formula & symmetry & method & result \\
\hline
Sn$_{2}$Ga$_{4}$In$_{3}$ & #2 & r2SCAN meta-GGA & energy above hull 101 meV/atom; cohesive energy 2.68 eV/atom; states at Fermi level 0.38 per eV per atom; unenhanced Sommerfeld coefficient 8.01 mJ/(mol K²); density 6.62 g/cm³; formation energy with spin-orbit coupling 0.102 eV/atom \\
BiSb$_{2}$Te$_{4}$ & #166 & r²SCAN+rVV10 & energy above hull 78 meV/atom; cohesive energy 2.69 eV/atom; states at Fermi level 0.49 per eV per atom; unenhanced Sommerfeld coefficient 8.12 mJ/(mol K²); density 6.96 g/cm³; formation energy with spin-orbit coupling -0.096 eV/atom \\
AlCuNiTi & #164 & PBEsol+DMFT & electronic heat capacity coefficient γ 6.324 mJ/(mol K²) \\
ordered CoSe$_{1.5}$S$_{0.5}$ & #12 & r²SCAN+rVV10 & energy above hull 76 meV/atom; cohesive energy 3.85 eV/atom; states at Fermi level 0.57 per eV per atom; unenhanced Sommerfeld coefficient 4.05 mJ/(mol K²); density 6.27 g/cm³ \\